Formula & Symmetry & System & Functional & Remark & E$_{surf}$ [J/m²] \\
\hline
Al6Sb4Te3 & Imm2 & (172) surface & r2SCAN+rVV10 & - & 0.67 \\
NbRhIr$_{2}$(111) surface & P4/mmm & NbRhIr$_{2}$-terminated, with NbRhIr$_{2}$ beneath & r2SCAN & - & 2.72 \\
Zn$_{3}$In(010) surface & Cmcm & 12.6 Å film & HSE12 & doubtful: it includes the strain energy of another functional's geometry & 0.40 \\
Ti$_{5}$TaCo$_{6}$(010) surface & Cmmm & 12.5 Å film & r2SCAN+rVV10 & doubtful: it includes the strain energy of another functional's geometry & 2.58 \\
ThSiC2 & I-42d & (310) surface & r2SCAN & - & 1.37 \\
LiMgAg$_{3}$(10$\bar{1}$) surface & P2$_{1}$/m & - & r2SCAN & - & 0.89 \\
Y$_{2}$Fe$_{14}$Co$_{3}$(10$\bar{1}$1) surface & R$\bar{3}$m & - & r2SCAN & - & 2.03 \\
Cs$_{3}$BiO(22$\bar{1}$) surface & Cm & - & r2SCAN+rVV10 & may be polar & 0.31 \\